Computed values

crystal	symmetry	case	theory	remark	surface energy [J/m²]
(100)-oriented W₂Sc₂Ba₃O₁₂ surface	Pn3̄m, cubic	-	r2SCAN	may be polar	1.2
Hf2AlB6	P6/mmm	(10-10) surface, 4.6 Å film	PET-OMat-S (machine-learned potential)	-	3.1
(100)-oriented cubic FeGe surface	-	-	r2SCAN	-	1.3
BaIn6Sn	P4/mmm	(111) surface	r2SCAN	-	0.5